Within rev-vdW-DF2, NdZnI in P-3m1 is found to have a V/N of 30.5 Å^3/atom.